Bi(HSeO3)(SeO3) (space group Cc, No. 9) | r2SCAN+rVV10 | conduction-band mass along the layers 1.3 mₑ | me* (DOS) 3.7 mₑ | NC (300 K) 1.8e+20 cm^-3 | energy separation to the next conduction band 0.19 eV | mh 3.6 mₑ | hole eff. mass (in-plane) 2.5 mₑ
In2Cr3F8 (space group P-1, No. 2) | r2SCAN+U+rVV10 | conduction-band mass along the layers 1.1 mₑ | me* (DOS) 3.3 mₑ | NC (300 K) 1.5e+20 cm^-3 | CB1–CB2 separation within the CBM spin channel 0.01 eV | density of states effective mass of holes 22 mₑ | effective density of states in the valence band at room temperature 2.6e+21 cm^-3
As2P (space group C2/m) | r2SCAN+rVV10 | conduction-band mass along the layers 0.30 mₑ | me* (DOS) 0.81 mₑ | NC (300 K) 1.8e+19 cm^-3 | energy separation to the next conduction band 0.64 eV | mh 0.50 mₑ | hole eff. mass (in-plane) 0.38 mₑ
HgCdTe2 (space group Pbcn, No. 60) | r2SCAN+rVV10 | conduction-band mass along the layers 0.20 mₑ | me* (DOS) 0.45 mₑ | NC (300 K) 7.5e+18 cm^-3 | energy separation to the next conduction band 0.00 eV | mh 0.90 mₑ | hole eff. mass (in-plane) 0.99 mₑ